Computed values

When HfZrAu in I4mm, no. 107 is calculated with r²SCAN, the bulk modulus K is 133 GPa.
When VMoNi4 in Pmmm, no. 47 (1/1 SL) is calculated with PET-OMat-S (machine-learned potential), the bulk modulus K is 210 GPa.
We ran r²SCAN on CaLaPd5As2 in P4/mmm, no. 123 and found that its bulk modulus K is 106 GPa.
We ran r²SCAN+rVV10 on C12H30IN6NaO6 in R-3, no. 148 and found that its bulk modulus K is 16 GPa.
We ran r²SCAN+U on CaVP4O12 in C2/c, no. 15 and found that its bulk modulus K is 53 GPa.
When Ba2RhAgN in P4/mmm, no. 123 is calculated with r²SCAN+rVV10, the bulk modulus K is 64 GPa.
We ran r²SCAN on double perovskite Ca2AlNbO6 and found that its bulk modulus K is 189 GPa.
We ran PBEsol on Ni2SnSb in P-6m2, no. 187 and found that its bulk modulus K is 132 GPa.
When Nb5Mo in Cmmm is calculated with r²SCAN, the bulk modulus K is 187 GPa.
When GaPSe3S in P1, no. 1 is calculated with r²SCAN+rVV10, the bulk modulus K is 27 GPa.
We ran r²SCAN on CrCoRuAl in F-43m and found that its bulk modulus K is 200 GPa.
When Y4Rh3Ir in P4/mmm is calculated with r²SCAN, the bulk modulus K is 122 GPa.